DFT results

## β-Si3N4 (P63/m), interstitial Zn
r2SCAN with HSE06 band edges results
number of unpaired electrons (q = +2): 0.00
number of unpaired electrons (q = +1): 1
number of unpaired electrons (q = 0): 0.00
number of unpaired electrons (q = -2): 0.00

## Cu2GaAlTe4 (I-4), Cu on Ga's site
r2SCAN+rVV10 with HSE06 band edges results
remark: further charges may be stable
number of unpaired electrons (q = 0): 0.00
number of unpaired electrons (q = -1): 1
number of unpaired electrons (q = -2): 0.00

## ThSrRb2S4 (P2/m), Sr-on-Th antisite defect
r2SCAN+rVV10 with HSE06 band edges results
remark: further charges may be stable
number of unpaired electrons (q = 0): 0.00
number of unpaired electrons (q = -1): 1
number of unpaired electrons (q = -2): 0.00

## Au3SnP7 (P21/m), Sn vacancy
r2SCAN with HSE06 band edges results
remark: further charges may be stable
number of unpaired electrons (q = -2): 0.00
number of unpaired electrons (q = -3): 1
number of unpaired electrons (q = -4): 0.00

## LiNbO3-type zinc metastannate, Al atom occupying a Sn lattice site
r2SCAN with HSE06 band edges results
number of unpaired electrons (q = +1): 0.00
number of unpaired electrons (q = 0): 1
number of unpaired electrons (q = -1): 0.00

## Bi3LaTe6 (P21/m), Zr atom occupying a La lattice site
r2SCAN+rVV10 with HSE06 band edges results
number of unpaired electrons (q = +1): 0.00
number of unpaired electrons (q = 0): 1

## TiMg6O8 (Fm-3m), Ti interstitial
r2SCAN with HSE06 band edges results
number of unpaired electrons (q = +4): 0.00
number of unpaired electrons (q = +3): 1
number of unpaired electrons (q = +2): 2

## AlTaO4 (C2/m), Ta vacancy
r2SCAN with HSE06 band edges results
number of unpaired electrons (q = +2): 1
number of unpaired electrons (q = +1): 0.00
number of unpaired electrons (q = 0): 1
number of unpaired electrons (q = -1): 2
number of unpaired electrons (q = -2): 1
number of unpaired electrons (q = -3): 0.00

## BaNdGaO4 (P212121), K on Ba's site
r2SCAN with HSE06 band edges results
number of unpaired electrons (q = +1): 0.00
number of unpaired electrons (q = 0): 1
number of unpaired electrons (q = -1): 0.00

## Ta4Ag2O11 (R-3c), N atom occupying an O lattice site, Wyckoff site 36f, x = 0.03, y = 0.28, z = 0.53
r2SCAN with HSE06 band edges results
number of unpaired electrons (q = +3): 0.00
number of unpaired electrons (q = +2): 1
number of unpaired electrons (q = +1): 2
number of unpaired electrons (q = 0): 1
number of unpaired electrons (q = -1): 0.00

## Ba5P2O2 (Ima2), O-site vacancy, site 4a: 0 0 0.4
r2SCAN+rVV10 with HSE06 band edges results
number of unpaired electrons (q = +2): 0.00
number of unpaired electrons (q = +1): 1
number of unpaired electrons (q = 0): 2
number of unpaired electrons (q = -1): 1

## LiCl·H2O (Cmcm), N atom occupying an O lattice site
r2SCAN with HSE06 band edges results
remark: further charges may be stable
number of unpaired electrons (q = +3): 0.00
number of unpaired electrons (q = +1): 0.00
number of unpaired electrons (q = 0): 1
number of unpaired electrons (q = -1): 0.00

## Pb2ZrTiO6 (PZT 50/50) (R3m), interstitial Ru atom
r2SCAN with HSE06 band edges results
remark: further charges may be stable
number of unpaired electrons (q = +2): 0.00
number of unpaired electrons (q = +1): 1
number of unpaired electrons (q = 0): 0.00

## Y3Ga5O12 (yttrium gallium garnet) (Ia-3d), Ga-site vacancy, 24d site (0.38, 0, 0.25)
r2SCAN with HSE06 band edges results
number of unpaired electrons (q = -2): 1
number of unpaired electrons (q = -3): 0.00

## Sr5Mo2N7 (P-1), C on N's site, site 2i at 0.03 0.55 0.82
r2SCAN with HSE06 band edges results
number of unpaired electrons (q = 0): 1
number of unpaired electrons (q = -1): 0.00

## Ba3(BO3)P (P63/mmc), K on Ba's site, site 4f at 1/3 2/3 0.6
r2SCAN with HSE06 band edges results
remark: further charges may be stable
number of unpaired electrons (q = 0): 1
number of unpaired electrons (q = -1): 0.00

## wolframite-type magnesium molybdate, Li atom occupying a Mg lattice site
r2SCAN with HSE06 band edges results
number of unpaired electrons (q = +1): 0.00
number of unpaired electrons (q = 0): 1
number of unpaired electrons (q = -1): 0.00

## NbI4 (niobium tetraiodide) (Cmc21), Nb-site vacancy
r2SCAN+rVV10 with HSE06 band edges results
remark: further charges may be stable
number of unpaired electrons (q = +1): 0.00
number of unpaired electrons (q = -1): 2

## zinc-blende GeSi (F-43m), Cu on Ge's site
r2SCAN with HSE06 band edges results
remark: further charges may be stable
number of unpaired electrons (q = -1): 0.00
number of unpaired electrons (q = -2): 1

## Ba3MgTa2O9 (barium magnesium tantalate) (P-3m1), Ta-on-Mg antisite defect
r2SCAN with HSE06 band edges results
remark: further charges may be stable
number of unpaired electrons (q = +3): 0.00
number of unpaired electrons (q = +2): 1

## ScF3 (Pm-3m), interstitial Li
r2SCAN with HSE06 band edges results
remark: further charges may be stable
number of unpaired electrons (q = +1): 0.00
number of unpaired electrons (q = 0): 1

## Ruddlesden–Popper Zr2Ba3O7, O-site vacancy, crystallographic site 2b, atomic coordinates (0, 0, 0.5)
r2SCAN with HSE06 band edges results
remark: further charges may be stable
number of unpaired electrons (q = +2): 0.00
number of unpaired electrons (q = +1): 1
number of unpaired electrons (q = 0): 0.00

## BaMg3C4O12 (R32), Li atom occupying a Mg lattice site
r2SCAN with HSE06 band edges results
remark: further charges may be stable
number of unpaired electrons (q = 0): 1
number of unpaired electrons (q = -1): 0.00

## chalcopyrite magnesium germanium arsenide, Ge-on-As antisite defect
r2SCAN with HSE06 band edges results
number of unpaired electrons (q = 0): 1
number of unpaired electrons (q = -1): 0.00